| compound | space group | method | BSE-calculated electron–hole binding energy of the lowest-lying spin-singlet exciton [eV] | energy of the first bright exciton relative to the lowest singlet exciton [meV] | total oscillator strength f_tot of the first bright exciton [per nm³] | oscillator strength of the first bright exciton along its strongest polarization direction [per nm³] |
|---|---|---|---|---|---|---|
| KRbO | P4/nmm | the Bethe-Salpeter equation (on r2SCAN's bands) | 0.558 | 305 | 1.56 | 2.3 |